Simulation summary

When Ba₂(TeO₂)(TeO₃) (space group Pm) is calculated with r2SCAN (remark: signs depend on the cell's orientation), the ions' part of the Pockels coefficient (r23) is -0.49 pm/V, the ions' part of the Pockels coefficient (r42) is 1.51 pm/V, the ions' part of the Pockels coefficient (r13) is 0.56 pm/V, the ions' part of the Pockels coefficient (r53) is -0.87 pm/V, the ions' part of the Pockels coefficient (r33) is 0.26 pm/V and the ions' part of the Pockels coefficient (r62) is -0.55 pm/V.
We ran HSE06 on RbNaLiAs (space group R3m) and found that its calculated least direct gap is 0.52 eV, its calculated band gap with spin-orbit coupling is 0.39 eV and its calculated least direct gap with spin-orbit coupling is 0.43 eV.
When MgPt₂Ag (space group P4/mmm) is calculated with r2SCAN, the resistivity times mean free path along worst axis is 11.0 ×10⁻¹⁶ Ω m².
When Ba3Ag3Au (space group C2/m) is calculated with r2SCAN, the plasma frequency is 2.64 eV, the rms Fermi velocity is 3.64 ×10⁵ m/s, the resistivity times mean free path is 28.1 ×10⁻¹⁶ Ω m², the lowest plasma frequency is 2.33 eV, the highest plasma frequency is 3.00 eV and the resistivity times mean free path along best axis is 23.9 ×10⁻¹⁶ Ω m².
When Nb on Y's site in amorphous Y2O3 (mean over sites) is calculated with HSE06 (remark: this method missed its lab check; a learned potential made the glass), the vertical level above valence band (charge +2 to +1) is 4.89 eV, the vertical level below conduction band (charge +2 to +1) is 0.31 eV, the vertical level above valence band (charge +1 to +2) is 2.41 eV, the vertical level below conduction band (charge +1 to +2) is 2.78 eV, the vertical level above valence band (charge 0 to +1) is 3.00 eV and the vertical level below conduction band (charge 0 to +1) is 2.19 eV.
We ran r2SCAN on Ti₄Ta₅Nb₄ (space group C2/m) and found that its nearest neighbours (Ta–Nb) is 2.78 Å, its nearest neighbours (Ti–Nb) is 2.80 Å and its nearest neighbours (Ta–Ta) is 2.83 Å.
We ran r2SCAN on Pa₂H₅ (space group Ibam) and found that its plasma frequency is 3.33 eV, its rms Fermi velocity is 2.99 ×10⁵ m/s, its resistivity times mean free path is 13.9 ×10⁻¹⁶ Ω m², its lowest plasma frequency is 3.03 eV, its highest plasma frequency is 3.50 eV and its resistivity times mean free path along best axis is 12.4 ×10⁻¹⁶ Ω m².
When AgAuS₂ (space group C2/m) is calculated with vdW-DF3-opt1, the formation energy is -0.14 eV per atom.